## melt-quenched amorphous B₄₀N₁₀W₅₀
r2SCAN results
remark: a learned potential made the glass
harmonic phonon specific heat at 100 K: 0.0986 kJ/(kg K)
harmonic phonon specific heat at 150 K: 0.133 kJ/(kg K)
harmonic phonon specific heat at 200 K: 0.159 kJ/(kg K)
harmonic phonon specific heat at 250 K: 0.179 kJ/(kg K)
harmonic phonon specific heat at 300 K: 0.195 kJ/(kg K)
harmonic phonon specific heat at 400 K: 0.216 kJ/(kg K)

## 4H-CSi, boron-fluorine pair (B_C–Fᵢ)
HSE06 results
M_tot (q = +2): 0 Bohr magnetons
M_tot (q = +1): 1 Bohr magnetons
M_tot (q = 0): 0 Bohr magnetons
M_tot (q = -2): 0 Bohr magnetons

## SrHgGeSe4 (space group Ama2)
r2SCAN results
powder SHG coefficient: 19.9 pm/V
max. d_SHG (all polarizations parallel): 30.2 pm/V
Miller's ratio: 0.104 pm/V

## BaNa₂Te₄Th (space group P2/m)
r2SCAN+rVV10 results
electron effective mass along b: 0.45 m₀
conduction-band effective mass along the [101] axis: 0.57 m₀
effective electron mass at 3° to the [101̄] direction: 3.1 m₀